GaRh2Ge (Fm-3m), in the unit cell of Co2GaGe by hybrid DFT (HSE06) -> mean density of states in a window of roughly ±0.2 eV centred on E_F 0.672 states/eV per atom, ⟨v_F⟩ 3.319 10⁵ m/s
AuPd2V (P4/mmm), +0.75% strain applied along the [100] axis by AM05 -> mean density of states in a window of roughly ±0.2 eV centred on E_F 0.874 states/eV per atom, ⟨v_F⟩ 4.138 10⁵ m/s
Hf2CSn MAX phase (P63/mmc), +6.75% [1-100]/[0001] shear strain by r²SCAN+SOC -> mean density of states in a window of roughly ±0.2 eV centred on E_F 0.364 states/eV per atom
Nb2PtAl3 (R-3m) by PBEsol+SOC -> mean density of states in a window of roughly ±0.2 eV centred on E_F 0.506 states/eV per atom
AlAg2CaSe4 (I222), in the unit cell of BaAg2AlSe4 by optB86b-vdW -> mean density of states in a window of roughly ±0.2 eV centred on E_F 0.319 states/eV per atom
Au3Mg2Ca (P4/mmm) by hybrid DFT (HSE06) -> mean density of states in a window of roughly ±0.2 eV centred on E_F 0.287 states/eV per atom
AlPtCo5W (Amm2) by SOGGA -> mean density of states in a window of roughly ±0.2 eV centred on E_F 1.184 states/eV per atom, spin polarization near E_F -25.13 %, largest atomic spin magnetic moment 0.765 Bohr magnetons
RhSrGe3 (I4mm), at 10 GPa by DFT (r2SCAN) -> mean density of states in a window of roughly ±0.2 eV centred on E_F 0.309 states/eV per atom
Sn5Pt2, (10-11) film, ~8 Å thick, outermost Sn replaced by Ge by SG4 (remark: doubtful) -> mean density of states in a window of roughly ±0.2 eV centred on E_F 0.464 states/eV per atom
Ag4PdCa (F-43m), (111)-plane biaxial strain: -0.5% by DFT-PBEsol -> mean density of states in a window of roughly ±0.2 eV centred on E_F 0.259 states/eV per atom, E_strained − E_unstrained 0.469 meV/atom, average in-plane stress (σ_xx + σ_yy)/2 (tensile > 0) -0.824 GPa
Fe5Ga2Si (I4/mmm), -0.75% biaxial strain in the (001) plane by DFT-PBEsol -> mean density of states in a window of roughly ±0.2 eV centred on E_F 0.712 states/eV per atom, spin polarization near E_F 51.06 %, largest atomic spin magnetic moment 2.114 Bohr magnetons, E_MAE (easy axis > 0) 0.029 meV/atom, magneto-crystalline anisotropy energy (MAE) per volume (positive values favour an easy axis) 0.426 MJ/m³, orbital contribution to the magnetic moment of the most magnetic element 0.004 Bohr magnetons
(11-20) InHf2N surface (R3m), 9.6 Å thin film by r²SCAN+SOC -> mean density of states in a window of roughly ±0.2 eV centred on E_F 0.477 states/eV per atom